DFT results

| Compound | Symmetry | Functional | Result |
|---|---|---|---|
| RhNi2Al3 | P4/mmm, No. 123 | MACE-MPA-0 (machine-learned potential) | conventional cell volume (Z = 1) 75.14 Å³ |
| Ni2CuAg | F-43m, No. 216 | DFT (LDA) | volume of the conventional unit cell 188.1 Å³; number of formula units Z 4 |
| sodium thioantimonite (Na3SbS3) | R3c, No. 161 | PET-OMAD-S (machine-learned potential) | unit cell volume (hexagonal axes, 42 atoms) 943.9 Å³ |
| ThCrAsO | P4/nmm, No. 129 | DFT-r2SCAN | unit-cell volume (Z = 2) 140.0 Å³ |